[r2SCAN and r2SCAN+rVV10] orthorhombic MgZnSe2 in Pmc2_1: highest infrared-active longitudinal optical mode frequency = 336 cm-1
[r2SCAN] fluornatrocoulsellite (Na3CaMg3AlF14): highest infrared-active longitudinal optical mode frequency = 669 cm-1
[r2SCAN+U and HSE06] alpha-Ni2P2O7 in P21/c: highest infrared-active longitudinal optical mode frequency = 1248 cm-1
[r2SCAN and HSE06] KCuF3 in P4/mbm: highest infrared-active longitudinal optical mode frequency = 565 cm-1
[r2SCAN+U and r2SCAN+U+rVV10] hexagonal NiO2 in P6_3mc: highest infrared-active longitudinal optical mode frequency = 698 cm-1
[r2SCAN and PBEsol+U] monoclinic MnIn2Zr2S6 in C2/m (remark: has imaginary modes): highest infrared-active longitudinal optical mode frequency = 332 cm-1
[r2SCAN] YSeF in P21/m: highest infrared-active longitudinal optical mode frequency = 470 cm-1
[r2SCAN and r2SCAN+rVV10] tetragonal Cd3BeTe4 in I-42m: highest infrared-active longitudinal optical mode frequency = 429 cm-1
[r2SCAN and r2SCAN+rVV10] rock-salt KBr: highest infrared-active longitudinal optical mode frequency = 169 cm-1; vs measured: zone-centre LO phonon = 165 cm⁻¹ (infrared reflectivity oscillator fit)
[r2SCAN and r2SCAN+rVV10] monoclinic Sr2AlGeAs in P2_1/m: highest infrared-active longitudinal optical mode frequency = 411 cm-1
[r2SCAN and r2SCAN+rVV10] triclinic Tl2GeS3 in P-1: highest infrared-active longitudinal optical mode frequency = 438 cm-1
[r2SCAN+U and HSE06] Pb3FeF9·H2O in P-1: highest infrared-active longitudinal optical mode frequency = 3612 cm-1